VMo2O6 (P42/mnm)
functional: r2SCAN meta-GGA
E$_{hull}$: 29 meV/atom
cohesive energy (E$_{coh}$): 5.93 eV atom⁻¹
density of states at the Fermi level: 0.31 per eV per atom
γ$_{bare}$: 6.57 mJ/(mol K²)
crystal density: 5.89 g/cc

MnNi$_{2}$Pd (P4/mmm, No. 123)
functional: r2SCAN meta-GGA
E$_{hull}$: 61 meV/atom
cohesive energy (E$_{coh}$): 4.37 eV atom⁻¹
density of states at the Fermi level: 0.48 per eV per atom
γ$_{bare}$: 4.52 mJ/(mol K²)
crystal density: 9.28 g/cc

Y5Sc3Se8 (R-3m)
functional: r2SCAN meta-GGA
E$_{hull}$: 27 meV/atom
cohesive energy (E$_{coh}$): 5.22 eV atom⁻¹
density of states at the Fermi level: 0.53 per eV per atom
γ$_{bare}$: 20.0 mJ/(mol K²)
crystal density: 5.56 g/cc

AgBa$_{2}$CaSr (P4/mmm, No. 123)
functional: r2SCAN meta-GGA
E$_{hull}$: 78 meV/atom
cohesive energy (E$_{coh}$): 2.23 eV atom⁻¹
density of states at the Fermi level: 0.78 per eV per atom
γ$_{bare}$: 9.20 mJ/(mol K²)
crystal density: 3.27 g/cc

CuPd$_{6}$W (P4/mmm, No. 123)
functional: r2SCAN meta-GGA
E$_{hull}$: 18 meV/atom
cohesive energy (E$_{coh}$): 4.65 eV atom⁻¹
density of states at the Fermi level: 0.45 per eV per atom
γ$_{bare}$: 8.48 mJ/(mol K²)
crystal density: 12.66 g/cc
formation energy per atom including spin-orbit coupling: -0.084 eV atom⁻¹

ordered MnTe$_{0.5}$Se$_{1.5}$ (Pm, No. 6)
functional: r²SCAN+rVV10
E$_{hull}$: 42 meV/atom
cohesive energy (E$_{coh}$): 3.53 eV atom⁻¹
density of states at the Fermi level: 0.34 per eV per atom
γ$_{bare}$: 2.40 mJ/(mol K²)
crystal density: 5.92 g/cc
formation energy per atom including spin-orbit coupling: -0.613 eV atom⁻¹

In$_{2}$Pd$_{9}$Sc (P4/mmm, No. 123)
functional: r2SCAN meta-GGA
E$_{hull}$: 13 meV/atom
cohesive energy (E$_{coh}$): 4.42 eV atom⁻¹
density of states at the Fermi level: 0.69 per eV per atom
γ$_{bare}$: 19.6 mJ/(mol K²)
crystal density: 10.73 g/cc

AuBa$_{6}$Pd$_{2}$Rh (R3, No. 146)
functional: r2SCAN meta-GGA
E$_{hull}$: 43 meV/atom
cohesive energy (E$_{coh}$): 3.37 eV atom⁻¹
density of states at the Fermi level: 0.55 per eV per atom
γ$_{bare}$: 12.9 mJ/(mol K²)
crystal density: 5.56 g/cc
formation energy per atom including spin-orbit coupling: -0.434 eV atom⁻¹

As$_{2}$GeLa$_{4}$S (P2/m, No. 10)
functional: r²SCAN+rVV10
E$_{hull}$: 20 meV/atom
cohesive energy (E$_{coh}$): 5.56 eV atom⁻¹
density of states at the Fermi level: 0.13 per eV per atom
γ$_{bare}$: 2.40 mJ/(mol K²)
crystal density: 5.85 g/cc

Mg3CoPd2Sn3 (P-62m)
functional: r2SCAN meta-GGA
E$_{hull}$: 37 meV/atom
cohesive energy (E$_{coh}$): 3.47 eV atom⁻¹
density of states at the Fermi level: 0.32 per eV per atom
γ$_{bare}$: 6.84 mJ/(mol K²)
crystal density: 7.17 g/cc
formation energy per atom including spin-orbit coupling: -0.370 eV atom⁻¹

Ag$_{4}$Al$_{5}$ (C2/m, No. 12)
functional: r2SCAN meta-GGA
E$_{hull}$: 53 meV/atom
cohesive energy (E$_{coh}$): 3.26 eV atom⁻¹
density of states at the Fermi level: 0.32 per eV per atom
γ$_{bare}$: 6.84 mJ/(mol K²)
crystal density: 6.35 g/cc

CrMn$_{3}$Pd$_{12}$ (P4/mmm, No. 123)
functional: r2SCAN meta-GGA
E$_{hull}$: 8 meV/atom
cohesive energy (E$_{coh}$): 4.20 eV atom⁻¹
density of states at the Fermi level: 0.89 per eV per atom
γ$_{bare}$: 33.8 mJ/(mol K²)
crystal density: 10.44 g/cc

PtS$_{8}$V$_{4}$ (P6$_{3}$/mmc, No. 194)
functional: r2SCAN meta-GGA
E$_{hull}$: 104 meV/atom
cohesive energy (E$_{coh}$): 4.64 eV atom⁻¹
density of states at the Fermi level: 0.40 per eV per atom
γ$_{bare}$: 12.3 mJ/(mol K²)
crystal density: 5.09 g/cc
formation energy per atom including spin-orbit coupling: -0.950 eV atom⁻¹

AuSnTe (Pca2$_{1}$, No. 29)
functional: r²SCAN+rVV10
E$_{hull}$: 19 meV/atom
cohesive energy (E$_{coh}$): 3.44 eV atom⁻¹
density of states at the Fermi level: 0.46 per eV per atom
γ$_{bare}$: 3.27 mJ/(mol K²)
crystal density: 9.51 g/cc
formation energy per atom including spin-orbit coupling: -0.180 eV atom⁻¹

Ir$_{4}$Ti$_{11}$Zn$_{9}$ (Cmmm, No. 65)
functional: r2SCAN meta-GGA
E$_{hull}$: 45 meV/atom
cohesive energy (E$_{coh}$): 4.37 eV atom⁻¹
density of states at the Fermi level: 0.44 per eV per atom
γ$_{bare}$: 25.0 mJ/(mol K²)
crystal density: 8.35 g/cc
formation energy per atom including spin-orbit coupling: -0.482 eV atom⁻¹

K3Mn2I8 (R-3m)
functional: r²SCAN+U+rVV10
E$_{hull}$: 111 meV/atom
density of states at the Fermi level: 0.53 per eV per atom
γ$_{bare}$: 16.2 mJ/(mol K²)
crystal density: 3.73 g/cc
formation energy per atom including spin-orbit coupling: -1.058 eV atom⁻¹

ScZr6Co2 (Immm)
functional: r2SCAN meta-GGA
E$_{hull}$: 127 meV/atom
cohesive energy (E$_{coh}$): 5.32 eV atom⁻¹
density of states at the Fermi level: 1.20 per eV per atom
γ$_{bare}$: 25.47 mJ/(mol K²)
crystal density: 6.44 g/cc

EuYbSi4N7 (P6_3mc)
functional: r2SCAN meta-GGA
E$_{hull}$: 0.0 meV/atom
cohesive energy (E$_{coh}$): 5.75 eV atom⁻¹
density of states at the Fermi level: 0.65 per eV per atom
γ$_{bare}$: 19.9 mJ/(mol K²)
crystal density: 5.88 g/cc

MnMo$_{2}$Ti$_{8}$ (C2/m, No. 12)
functional: r2SCAN meta-GGA
E$_{hull}$: 26 meV/atom
cohesive energy (E$_{coh}$): 4.77 eV atom⁻¹
density of states at the Fermi level: 1.05 per eV per atom
γ$_{bare}$: 27.1 mJ/(mol K²)
crystal density: 5.75 g/cc

Mg2Ga (Cmcm)
functional: r2SCAN meta-GGA
E$_{hull}$: 74 meV/atom
cohesive energy (E$_{coh}$): 2.17 eV atom⁻¹
density of states at the Fermi level: 0.34 per eV per atom
γ$_{bare}$: 2.40 mJ/(mol K²)
crystal density: 3.33 g/cc
experimental value: Mg2Ga (P-62c): density 3.25 g/cm³ (single crystal, X-ray density)

In$_{3}$RuSc (Pm-3m, No. 221)
functional: r2SCAN meta-GGA
E$_{hull}$: 30 meV/atom
cohesive energy (E$_{coh}$): 3.87 eV atom⁻¹
density of states at the Fermi level: 0.29 per eV per atom
γ$_{bare}$: 3.40 mJ/(mol K²)
crystal density: 8.19 g/cc

As$_{2}$CrRh (Pmn2$_{1}$, No. 31)
functional: r2SCAN meta-GGA
E$_{hull}$: 28 meV/atom
cohesive energy (E$_{coh}$): 4.12 eV atom⁻¹
density of states at the Fermi level: 0.38 per eV per atom
γ$_{bare}$: 3.56 mJ/(mol K²)
crystal density: 8.02 g/cc

C$_{3}$Ga$_{3}$Mo$_{2}$Ti$_{4}$ (C2/c, No. 15)
functional: r2SCAN meta-GGA
E$_{hull}$: 5 meV/atom
cohesive energy (E$_{coh}$): 5.80 eV atom⁻¹
density of states at the Fermi level: 0.33 per eV per atom
γ$_{bare}$: 9.2 mJ/(mol K²)
crystal density: 6.53 g/cc

AgCa$_{4}$In$_{3}$ (P4/mmm, No. 123)
functional: r2SCAN meta-GGA
E$_{hull}$: 16 meV/atom
cohesive energy (E$_{coh}$): 2.80 eV atom⁻¹
density of states at the Fermi level: 0.48 per eV per atom
γ$_{bare}$: 9.12 mJ/(mol K²)
crystal density: 4.63 g/cc